First-principles data

| formula | space group | system | method | mean electron mass [m_e] | experiment |
|---|---|---|---|---|---|
| barium manganese chloride BaMnCl4 | I41/amd | - | r2SCAN+U+rVV10 | 2.80 | - |
| cesium barium manganese fluoride Cs3BaMn2F9 | P-3m1 | - | r2SCAN+U | 0.47 | - |
| SrB2Se4 | R-3 | - | r2SCAN+rVV10 | 1.40 | - |
| calcium manganese iron fluoride CaMnFeF6 | P42nm | - | r2SCAN+U | 0.57 | - |
| MgLu2SiSe6 | R-3 | - | DFT (r2SCAN) | 0.26 | - |
| Zn(O2)F2 | P2/c | - | r2SCAN+rVV10 | 13.00 | - |
| 4H-SiC | P63mc | +3.6% shear strain between [1-100] and [0001] | rMGGAC | 0.35 | unstrained SiC (4H, P63mc): electron mass = 0.36 m_e (conductivity) |
| sodium ruthenium chloride Na2RuCl6 | P21/c | - | DFT (r2SCAN) | 32.00 | - |
| TlSbF8 | Amm2 | - | DFT (r2SCAN) | 0.39 | - |
| cesium potassium lithium chloride CsK2LiCl4 | Cmmm | - | HLE16 | 0.66 | - |
| sodium barium uranium chloride NaBaUCl6 | P-31c | - | r2SCAN+U | 7.20 | - |
| La2Lu2S4TeSe | C2 | - | rev-vdW-DF2 | 0.47 | - |
| cesium rubidium palladium hydride CsRb3Pd2H8 | P-4 | - | DFT (r2SCAN) | 0.99 | - |
| barium copper zirconium selenide Ba2Cu2ZrSe5 | C2/m | - | r2SCAN+rVV10 | 0.48 | - |
| LiGaOS | Pmc21 | - | DFT (r2SCAN) | 0.34 | - |
| bismuth magnesium oxide BiMg2O4 | P2221 | carriers: electrons | HSE06 with spin-orbit coupling where it matters, over all directions | 0.96 | - |